Computed values

[r²SCAN+rVV10] SrSn2Se3 (Immm), (101) surface, ending in half a plane of SrSe over SnSe, from the bulk band edges: surface ionization energy = 3.66 eV
[HSE06] BiScF6 (R-3): computed minimum direct band gap = 6.89 eV, computed energy gap including spin-orbit interaction = 5.65 eV, computed smallest same-k valence-to-conduction gap with SOC = 5.72 eV
[r2SCAN] Cr/CdTe(110) Schottky junction: specific interfacial energy = 2.14 J/m2
[r²SCAN+U] WMnSr2O6 (#14): NN W–O separation = 1.92 Å, NN Mn–O separation = 2.16 Å, NN Sr–O separation = 2.52 Å
[r²SCAN with HSE06 band edges] Ga4CdAs4Se (#160), point defect H_i, optimal growth conditions for forming the defect: formation energy (EF = Eg/2) = 1.68 eV
[r2SCAN] SnV4Ta3 (#123): elastic tensor component C11 = 270 GPa, elastic tensor component C12 = 110 GPa, elastic tensor component C13 = 129 GPa, elastic tensor component C33 = 252 GPa, elastic tensor component C44 = 88.1 GPa, elastic tensor component C66 = 62.5 GPa
[r2SCAN] Er3Pt2Ga9 (Immm): average interband ε₂ between 800 and 2500 nm = 30
[r²SCAN with HSE06 band edges] TiAs2O7 (#15), point defect Ho_Ti, optimal growth conditions for forming the defect (remark: further charges may be stable): E_f(q = 0, EF = E_VBM) = 3.40 eV, E_f(q = -1, EF = E_VBM) = 4.57 eV
[r²SCAN+rVV10] MnBi2S4 (#227), evaluated at temperature T = 300 K: phonon frequency below which 50% of the heat is carried for a grain size of 100 nm = 42 cm⁻¹, phonon frequency below which 90% of the heat is carried for a grain size of 100 nm = 89 cm⁻¹
[r²SCAN+rVV10] ZnAu2Ba6 (#69): CIE L* = 76, color coordinate a* = 0.00, CIELAB yellow-blue coordinate b* = 10, CIELAB chroma C* = 10
[r2SCAN] Zr2Mo2Si (C2/m): E_form = -0.38 eV/atom
[r²SCAN+SOC] CaMgSi2O6 (C2/c), electrons: thermoelectric power (TEP) at 900 K with doping of 1e+18 per cubic centimetre = -544 μV K⁻¹, thermoelectric power (TEP) at 900 K with doping of 1e+19 per cubic centimetre = -347 μV K⁻¹, thermoelectric power (TEP) at 900 K with doping of 1e+20 per cubic centimetre = -163 μV K⁻¹
[r²SCAN with HSE06 band edges] AlN, point defect La_Al (remark: further charges may be stable): ZPL energy for electron capture by the +1 charge state = 4.70 eV, lattice relaxation energy for electron capture by the +1 charge state = 0.68 eV, mean phonon energy of the q → q − 1 electron-capture transition with q = +1 = 69 meV, S (Huang–Rhys, lower bound) for e⁻ capture at q = +1 = 9.9, classical energy barrier to non-radiative electron capture by the defect in charge state +1 = 5.97 eV, luminescence peak if a centre of charge +1 captures an electron radiatively = 4.02 eV
[r2SCAN] MnHf2Si2 (#127): 5d orbital population per Hf atom (occupied states) = 3.3, mean energy of the filled hafnium 5d states measured from the Fermi level = -2.50 eV, 3d orbital population per Mn atom (occupied states) = 5.7, mean energy of the filled manganese 3d states measured from the Fermi level = -2.33 eV, 3p orbital population per Si atom (occupied states) = 3.0, mean energy of the filled silicon 3p states measured from the Fermi level = -3.65 eV
[r2SCAN] Ta13Sn3 (Amm2): plasma energy = 3.09 eV, rms electron group velocity at EF = 3.12 ×10⁵ m/s, resistivity–mean free path product (ρλ) = 17.7 ×10⁻¹⁶ Ω m², minimum plasma frequency = 2.91 eV, maximum plasma frequency = 3.25 eV, resistivity–mean free path product along the best axis = 16.6 ×10⁻¹⁶ Ω m²
[r²SCAN+U+rVV10] ordered Zr0.5Ti0.5Br3 (#2): mean Zr Bader volume = 12.8 Å3, mean Ti Bader volume = 11.7 Å3, mean Br Bader volume = 36.5 Å3
[r2SCAN] A7 P (#166): a-axis plasma energy = 3.4 eV, Drude plasma energy ħω_p in the c direction = 2.7 eV
[r2SCAN] amorphous ZrSiO4, point defect Cl_i, site average (remark: the same calculation in HSE06 failed its lab check; a learned potential made the glass): trap level Et − Ev (+/0) = 1.40 eV, acceptor ionization energy (0/−) = 0.75 eV, trap level Et − Ev (+/−) = 1.07 eV
[HSE06] Ru2MgBa3O9 (#194): electronic dielectric constant = 4.82, optical refractive index = 2.20, optical birefringence = 0.198, sub-bandgap reflectance = 0.140, electronic polarizability = 27.3 Å³ per formula unit
[r2SCAN] Cu2W3SiC (#227): E_form = -0.13 eV/atom
[r2SCAN] TaTiSbO6 (#2): energy above the hull (EAH) = 8 meV atom⁻¹, cohesion energy = 6.30 eV/atom, density = 6.71 g/cc, formation enthalpy with spin-orbit coupling = -2.710 eV/atom
[r2SCAN] RuSi0.233Sc0.767 (#221), random solid solution: ΔH_mix = -43.0 meV atom⁻¹, ΔH_mix/[x(1 − x)] = -0.480 eV per shared site, density = 7.71 g/cc, V/V_Vegard − 1 = -0.1 %
[r2SCAN] MgZr2O5 (Cmcm), at 600 K: a-axis phonon thermal conductivity κph = 5.0 W/mK, lattice thermal conductivity along the b axis = 4.0 W/mK, κL along c = 4.8 W/mK
[N12] CuBC4N4 (#215), -1.2% equibiaxial strain in (111): volume = 15.4 Å³ per atom
[r²SCAN+U] FeErO3 (#62): upper limit of the phonon spectrum = 656 cm⁻¹, average phonon frequency = 333 cm⁻¹, Debye temperature θD from the average phonon frequency = 639 K, largest phonon DOS gap = 22 cm⁻¹, zero-point energy = 61.9 meV atom⁻¹, gravimetric heat capacity at constant volume (298 K) = 0.363 kJ/(kg K)
[r²SCAN with HSE06 band edges] BaSi2P2 (#105), point defect O_P, optimal growth conditions for forming the defect: E_f(q = +1, EF = E_VBM) = 0.96 eV, E_f(q = -1, EF = E_VBM) = 3.12 eV
[r²SCAN+U] Ti2Si2O7 (#12): density = 3.60 g/cc, ΔE vs. competing phases = 3 meV atom⁻¹
[r²SCAN+rVV10 and r²SCAN] C12H14N4 (#2): electron Fröhlich coupling constant = 0.932, electron polaron binding energy Ep = 62 meV, electron effective mass including polaronic renormalisation = 1.9 m_0, Fröhlich polaron coupling constant for holes = 1.27, hole-polaron binding energy Eb = 86 meV, effective mass of the hole polaron = 3.8 m_0
[r2SCAN] TiY5N4 (#12): particle elongation (Gibbs–Wulff construction) = 1.02, flatness of the Wulff construction = 1.064, percentage area of the main crystallographic form in the equilibrium habit = 55 %, average surface energy of the equilibrium crystal shape = 0.80 J/m2, energy of formation for a particle 5 nanometres in size = -1.273 eV/atom, sphericity of the Wulff shape = 0.83
[r²SCAN+U] Cs4FeO4 (P21/c): elastic tensor component C46 = 2.9 GPa
[r²SCAN+rVV10] MoTa2Te6 (#8): density = 8.46 g/cc
[r2SCAN] Ni3C (#62): average Ni Bader charge = 0.29 e, average C Bader charge = -0.88 e